CdZn3Se4 (P-43m); ensemble Monte Carlo (on r2SCAN's valleys corrected by HSE06); average electron transit velocity for the first 50 nm traveled in a 100 kV/cm field: 3.50 10⁷ cm/s; electron vd (100 kV/cm): 0.83 10⁷ cm/s